DFT results

r²SCAN predicts that Cu2CdSnSe2S2 in Fmm2 (remark: without LO-TO splitting) has a highest-frequency Γ mode without LO–TO splitting of 314 cm-1. r²SCAN gives Ta4NbMo in C2/m a spectral reflectance R(λ) at 450 nm of 50 %, a spectral reflectance R(λ) at 550 nm of 48 %, a spectral reflectance R(λ) at 633 nm of 51 % and a spectral reflectance R(λ) at 650 nm of 52 %. HSE06 + SOC gives α-titanium nitride bromide a thermoelectric power of the undoped crystal parallel to the a axis at 900 K of 82 uV/K and an intrinsic Sbb(900 K) of 53 uV/K. r²SCAN predicts that Ta7Fe6 in R-3m has a largest local moment of 2.29 μ_B, a μ0M of 0.00 T, an absolute DOS spin polarization at EF of 0.00 % and a ferromagnetic stabilization energy relative to the lowest competing magnetic order of -43 meV per magnetic atom. r²SCAN predicts that V4Ga3Al2 in C2/m has a modulus of elasticity in shear of 72.6 GPa, a Young's modulus E of 180 GPa, a Poisson ratio (ν) of 0.24, a mass density of 5.95 g/cm³, a bulk modulus of elasticity of 112 GPa and a universal anisotropy index A^U of 1.5. DD-RSH-CAM gives a H interstitial (H_i) in CuPt-ordered GaAs0.5P0.5 an E(+/-) - E_VBM of 1.05 eV and an E_CBM - E(+/-) of 0.87 eV. DD-RSH-CAM predicts that antisite As on the Se sublattice (As_Se) in SrLaAsSe in R3m has an E(0/-) - E_VBM of 0.03 eV and an E_CBM - E(0/-) of 1.43 eV. r2SCAN+rVV10 predicts that LaSe (100) (Fm-3m) on Sc2S3 (001) (Fddd) has a shortest nearest-neighbor distance across the interface of 2.76 Å and an interface dipole Δ of -2.03 eV. r²SCAN gives Mn3Sn in Pm-3n a tin site moment of -0.05 μ_B. r2SCAN+rVV10 predicts that Cs2TeBr4Cl2 in I4/mmm has an average volume per atom of 34 Å^3/atom. r2SCAN+rVV10 predicts that BaAl2Te2Se2 in Cccm has an rms displacement of Ba along the a axis at 298 K of 0.160 Å, a Ba rms displacement from equilibrium along b, ⟨u_b²⟩^(1/2), at 298 K of 0.132 Å, an rms thermal displacement of Ba atoms parallel to c at 298 K of 0.114 Å, an rms displacement of Al along the a axis at 298 K of 0.096 Å, an Al rms displacement from equilibrium along b, ⟨u_b²⟩^(1/2), at 298 K of 0.120 Å and an rms thermal displacement of Al atoms parallel to c at 298 K of 0.127 Å. r²SCAN gives a neutral Sr monovacancy (V_Sr) in SrAg5 in P6/mmm (Sr-rich) a formation energy of 2.5 eV.